Simulation summary

RhNiSb [P4/nmm] was studied in DFT (PBEsol), where its volume of the unit cell equals 90.16 Å³, its number of formula units Z equals 2 and its volume per atom equals 15.03 Å³.
Within r2SCAN meta-GGA, SrIn5 [F-43m] is found to have a unit-cell volume of 685.2 Å³ and a number of atoms in the cell of 24.
barium tantalum oxynitride [P4/mmm] was studied in r2SCAN meta-GGA, where its conventional cell volume equals 69.00 Å³ and its number of formula units Z equals 1.
Cs2K [I4/mmm] was studied in r2SCAN+rVV10, where its cell volume V (6 atoms) equals 616.4 Å³ and its volume per atom equals 102.7 Å³.
ZnInPTe [Pmn21] was studied in r2SCAN+rVV10, where its unit cell volume (8 atoms) equals 213.7 Å³.
Ga5Al3GeO14 [Cm] was studied in r2SCAN meta-GGA, where its conventional cell volume equals 469.2 Å³ and its number of formula units Z equals 2.
PbCu2Sc2O5 [C2/m] was studied in r2SCAN+rVV10, where its volume of the unit cell (40 atoms) equals 588.8 Å³.
ScIn3Ga2N6 [P3m1] was studied in HSE06 hybrid DFT, where its cell volume V equals 166.9 Å³ and its number of atoms in the cell equals 12.
CoPt5Si3 [I-4m2] was studied in r2SCAN meta-GGA, where its cell volume V (Z = 2) equals 265.9 Å³.
Sc4FeCoSi2Ge2 [Cm] was studied in vdW-DF3-opt2, where its unit cell volume equals 324.5 Å³ and its number of formula units Z equals 2.
TiNb2C [Pmn21] was studied in r2SCAN meta-GGA, where its unit cell volume equals 118.6 Å³ and its number of formula units Z equals 2.
Within PET-OMAD-S (machine-learned potential), Mg3Cu2In [P4/mmm] is found to have a unit cell volume of 104.9 Å³ and a number of atoms in the cell of 6.